Calculated properties

| compound | space group | system | functional | result | experimental value |
|---|---|---|---|---|---|
| AsBiLa$_{2}$ | #166 | - | DFT-r2SCAN | ρ 7.03 g/cm³; E$_{hull}$ (compound itself excluded from the hull) 25 meV per atom; E$_{coh}$ 4.80 eV/atom; electronic DOS g(E$_{F}$) 0.08 per eV per atom | - |
| ordered Rb$_{0.5}$Na$_{0.5}$Au | #140 | - | r2SCAN+rVV10 | ρ 7.50 g/cm³; E$_{hull}$ (compound itself excluded from the hull) 156 meV per atom; E$_{coh}$ 2.52 eV/atom | - |
| CN$_{2}$Pb$_{2}$S | #12 | - | r2SCAN+rVV10 | ρ 7.05 g/cm³; E$_{coh}$ 4.61 eV/atom | - |
| CdHf$_{2}$O$_{6}$Sr | #26 | - | DFT-r2SCAN | ρ 8.32 g/cm³; E$_{hull}$ (compound itself excluded from the hull) 26 meV per atom; E$_{coh}$ 6.45 eV/atom | - |
| AsFeHgK | #129 | - | DFT-r2SCAN | ρ 6.10 g/cm³; E$_{coh}$ 2.55 eV/atom; electronic DOS g(E$_{F}$) 0.55 per eV per atom | - |
| LiP$_{3}$W$_{2}$ | #194 | no spin | DFT-PBE | ρ 8.35 g/cm³; E$_{coh}$ 5.28 eV/atom; electronic DOS g(E$_{F}$) 0.35 per eV per atom | - |
| ClCuSe | #12 | - | r2SCAN+rVV10 | ρ 4.29 g/cm³; E$_{coh}$ 3.09 eV/atom; electronic DOS g(E$_{F}$) 0.461 per eV per atom | - |
| Br$_{2}$Pb$_{3}$Se$_{3}$Sn | #156 | - | r2SCAN+rVV10 | ρ 6.88 g/cm³; E$_{hull}$ (compound itself excluded from the hull) 44 meV per atom; E$_{coh}$ 3.36 eV/atom | - |
| Y2NiCrO6 | P21/c | - | DFT-r2SCAN | ρ 5.90 g/cm³; E$_{hull}$ (compound itself excluded from the hull) 3 meV per atom; E$_{coh}$ 6.21 eV/atom | - |
| BeGa$_{2}$P$_{4}$Si | #121 | - | r2SCAN+rVV10 | ρ 3.41 g/cm³; E$_{hull}$ (compound itself excluded from the hull) 15 meV per atom; E$_{coh}$ 4.09 eV/atom | - |
| V3BC | Cmcm | - | DFT-r2SCAN | ρ 5.80 g/cm³; E$_{coh}$ 6.23 eV/atom; electronic DOS g(E$_{F}$) 0.32 per eV per atom | - |
| GaHf$_{2}$N$_{5}$Zn$_{2}$ | #160 | - | DFT-r2SCAN | ρ 8.74 g/cm³; E$_{hull}$ (compound itself excluded from the hull) 7 meV per atom; E$_{coh}$ 5.31 eV/atom | - |
| CuF$_{6}$Ir | #2 | - | DFT-r2SCAN | ρ 6.32 g/cm³; E$_{hull}$ (compound itself excluded from the hull) -58 meV per atom; E$_{coh}$ 3.77 eV/atom | - |
| MgPtSn | #216 | - | DFT-r2SCAN | ρ 8.99 g/cm³; E$_{hull}$ (compound itself excluded from the hull) -35 meV per atom; E$_{coh}$ 4.28 eV/atom; electronic DOS g(E$_{F}$) 0.41 per eV per atom | - |
| CsORb | #216 | - | r2SCAN+rVV10 | ρ 4.74 g/cm³; E$_{hull}$ (compound itself excluded from the hull) 37 meV per atom; E$_{coh}$ 2.61 eV/atom | - |
| Ba$_{2}$GaPt | #38 | - | DFT-PBE | ρ 6.77 g/cm³; E$_{hull}$ (compound itself excluded from the hull) 4 meV per atom; E$_{coh}$ 3.60 eV/atom; electronic DOS g(E$_{F}$) 1.02 per eV per atom | - |
| Ba$_{4}$ClNTe$_{2}$ | #99 | - | r2SCAN+rVV10 | ρ 4.79 g/cm³; E$_{hull}$ (compound itself excluded from the hull) 131 meV per atom; E$_{coh}$ 4.26 eV/atom | - |
| Bi$_{2}$Pd$_{3}$S$_{2}$ | #166 | - | DFT-r2SCAN | ρ 9.09 g/cm³; E$_{hull}$ (compound itself excluded from the hull) 66 meV per atom; E$_{coh}$ 3.58 eV/atom; electronic DOS g(E$_{F}$) 0.42 per eV per atom | - |
| GeTc | #221 | - | DFT-r2SCAN | ρ 10.10 g/cm³; E$_{hull}$ (compound itself excluded from the hull) 156 meV per atom; E$_{coh}$ 5.08 eV/atom; electronic DOS g(E$_{F}$) 0.76 per eV per atom | - |
| LaRhSb | #194 | - | DFT-r2SCAN | ρ 8.03 g/cm³; E$_{hull}$ (compound itself excluded from the hull) 24 meV per atom; E$_{coh}$ 5.05 eV/atom; electronic DOS g(E$_{F}$) 0.85 per eV per atom | - |
| As$_{3}$TlZn$_{4}$ | #166 | - | r2SCAN+rVV10 | ρ 6.72 g/cm³; E$_{hull}$ (compound itself excluded from the hull) 10 meV per atom; E$_{coh}$ 2.45 eV/atom; electronic DOS g(E$_{F}$) 0.08 per eV per atom | - |
| LiF5 | R3m | - | DFT-PBE | ρ 1.91 g/cm³; E$_{hull}$ (compound itself excluded from the hull) 9 meV per atom; E$_{coh}$ 2.21 eV/atom | - |
| Fe$_{2}$PTi | #225 | - | DFT-r2SCAN | ρ 7.06 g/cm³; E$_{hull}$ (compound itself excluded from the hull) 365 meV per atom; E$_{coh}$ 4.72 eV/atom; electronic DOS g(E$_{F}$) 0.26 per eV per atom | - |
| AsH$_{6}$LiO$_{6}$ | #159 | - | DFT-PBEsol | ρ 3.03 g/cm³ | - |
| Li$_{4}$N$_{6}$Si$_{2}$Sr$_{3}$ | #12 | - | DFT-r2SCAN | ρ 3.91 g/cm³; E$_{hull}$ (compound itself excluded from the hull) -17 meV per atom; E$_{coh}$ 4.39 eV/atom | - |
| Br$_{3}$InMg | #160 | - | r2SCAN+rVV10 | ρ 4.30 g/cm³; E$_{hull}$ (compound itself excluded from the hull) 66 meV per atom; E$_{coh}$ 3.04 eV/atom | - |
| Fe$_{4}$H$_{3}$O$_{15}$P$_{3}$ | #15 | - | r2SCAN+U | ρ 3.50 g/cm³; E$_{hull}$ (compound itself excluded from the hull) -16 meV per atom | - |
| NaMgF3 | Cmcm | - | DFT-r2SCAN | ρ 3.18 g/cm³; E$_{hull}$ (compound itself excluded from the hull) 28 meV per atom; E$_{coh}$ 4.57 eV/atom | NaMgF3 (orthorhombic perovskite (neighborite), Pnma): density 3.06 g/cm³ |
| LiBa2ZrN3 | P4/nmm | no spin | DFT-r2SCAN | ρ 5.51 g/cm³; E$_{coh}$ 4.68 eV/atom | - |
| In$_{2}$NaPd | #123 | - | r2SCAN+rVV10 | ρ 7.51 g/cm³; E$_{coh}$ 2.94 eV/atom; electronic DOS g(E$_{F}$) 0.351 per eV per atom | - |
| NaO$_{8}$Re$_{2}$Tl | #148 | - | r2SCAN+rVV10 | ρ 6.32 g/cm³; E$_{coh}$ 5.31 eV/atom | - |
| Zr3Ge | I-42m | - | r2SCAN+rVV10 | ρ 6.88 g/cm³; E$_{hull}$ (compound itself excluded from the hull) 65 meV per atom; E$_{coh}$ 6.06 eV/atom; electronic DOS g(E$_{F}$) 1.13 per eV per atom | - |